First-principles data

Calculations on Ru2MoSb (I4/mmm) with r2SCAN yield a unit cell volume (8 atoms) of 124.6 Å³ and a volume per atom of 15.57 Å³.
Calculations on LiAuSb (P42/mmc) with PET-OMat-S (machine-learned potential) yield a unit cell volume of 136.8 Å³, a number of atoms in the cell of 6 and a volume per atom of 22.80 Å³.
With r2SCAN, we obtain for FeCo4 (I4/m) a unit cell volume (Z = 2) of 111.4 Å³.
Calculations on CoPdSn4 (P4/mmm) with r2SCAN yield a unit cell volume (Z = 1) of 125.6 Å³ and a volume per atom of 20.94 Å³.
With r2SCAN, we obtain for LiCdInF6 (R3) a unit cell volume (hexagonal axes) of 372.3 Å³ and a number of formula units Z of 3.
Calculations on Eu3Ti2O7 (I4/mmm) with PBE+U yield a unit cell volume (Z = 2) of 316.6 Å³ and a volume per atom of 13.19 Å³.
Calculations on Gd3Al5O12 (Ia-3d) with r2SCAN yield a unit cell volume (160 atoms) of 1774 Å³.
Calculations on TaNbCrC3 (Imm2) with PET-OMat-S (machine-learned potential) yield a unit cell volume (12 atoms) of 128.0 Å³.